{"formula": "monoclinic Ca6ZnGa3", "sg": "P21/m", "xc": "r2SCAN", "Vzz(Zn) [×10²¹ V/m²]": 3.15, "asymmetry parameter of the electric field gradient at Zn": 0.42, "magnitude of e²qQ/h at the Zn site [MHz]": 9.29, "Zn NQR frequency ν_NQR (highest line) [MHz]": 2.70}
{"formula": "amorphous Ge37As24Sb8Te31 (at.%)", "xc": "r2SCAN with HSE06's shift", "remark": "a learned potential made the glass; this method failed a lab check: Tauc gap, between like materials", "calculated band gap energy by the Tauc method [eV]": 0.450}